Simulation summary

crystal & symmetry & method & result \\
\hline
tin nitride (SnN$_2$) & Pa$\bar{3}$ & PET-MAD-S 1.6 (machine-learned potential) & cell volume 131.3 Å³; number of formula units Z 4 \\
intermetallic TiMnRhPb & F$\bar{4}$3m & SCAN & volume of the conventional unit cell (16 atoms) 242.8 Å³; volume per atom 15.17 Å³ \\
NdSiBO$_5$ & P3$_1$ & HSE06 & cell volume (24 atoms) 267.1 Å³ \\
CsHf8Nb8Si16Sb9Te7 & P4mm & r2SCAN+rVV10 & volume of the conventional unit cell 1149 Å³; number of formula units Z 1 \\
intermetallic Au$_3$Zn$_2$Al & Cmmm & PET-OMat-S (machine-learned potential) & unit cell volume (Z = 2) 195.5 Å³ \\
Mg2HgGe & Fm-3m & r2SCAN & cell volume V 319.5 Å³; number of formula units Z 4; volume per atom 19.97 Å³ \\
intermetallic TaCoNi$_6$ & P4/mmm & r2SCAN & unit cell volume (8 atoms) 90.88 Å³ \\
intermetallic AuAg$_7$InSn & Pm & LAK & cell volume 210.3 Å³; number of atoms in the cell 10 \\
GeSi$_3$ & P$\bar{4}$m2 & PET-MAD-S 1.6 (machine-learned potential) & volume of the conventional unit cell 83.05 Å³; number of formula units Z 1 \\
TiMoRuCo3 & R3m & PBEsol & unit cell volume (hexagonal axes) 223.3 Å³; number of formula units Z 3 \\
cesium lithium magnesium sulfide (CsLiMgS$_2$) & C2/m & r2SCAN+rVV10 & cell volume (20 atoms) 493.6 Å³ \\
intermetallic Ti$_2$CuAl$_2$ & R3m & PET-OMAD-S (machine-learned potential) & unit cell volume (hexagonal axes) 230.6 Å³; number of atoms in the cell 15 \\
niobium tungsten vanadium carbide (NbW$_2$V$_3$C$_3$) & R3 & vdW-DF-cx & conventional cell volume (hexagonal axes, Z = 3) 318.6 Å³ \\
CSn$_2$ & Imma & PBEsol & cell volume V 244.1 Å³; number of atoms in the cell 12 \\
CaPd2Ge2 & I4/mmm & HSE06 & unit cell volume (Z = 2) 188.4 Å³ \\
Al$_2$NaKPo$_3$Te & C2 & HSE06 & volume of the conventional unit cell (16 atoms) 525.4 Å³; volume per atom 32.84 Å³ \\